Computed values

Crystal & Symmetry & Functional & Remark & Result \\
\hline
Sc5CN4 & I4/m, #87 & DFT (r2SCAN) & - & total magnetic moment 0.00 μB per formula unit \\
PrScO3 & Cmcm, #63 & DFT (r2SCAN) & 4f moments left out & magnetic moment 0.00 μB per formula unit \\
Sr2LaCu3O7 & Pmmm & DFT (r2SCAN) & - & total magnetic moment 0.00 μB per formula unit \\
ZrMo2O7 & Pc, #7 & r2SCAN+rVV10 & - & total magnetic moment 0.00 μB per formula unit \\
CaCN2 & Cmc21, #36 & DFT (r2SCAN) & - & total magnetic moment 0.00 μB per formula unit \\
Cr2N & P-31m, #162 & revPBE+D3 & in its own antiferromagnetic order & total magnetization per formula unit 0.00 μB \\
IrOsSbTeSeS & P21, #4 & r2SCAN+rVV10 & - & net moment 0.00 μB/formula unit \\
Cu4P6N12O & I-43m & DFT (PBEsol) & another spin order may be lower & total magnetic moment 3.83 μB/formula unit \\